Calculated properties

Formula	Symmetry	Theory	Mean electron mass [electron masses]
Cu$_{2}$OF$_{2}$	Fddd, No. 70	DFT (r2SCAN)	14.00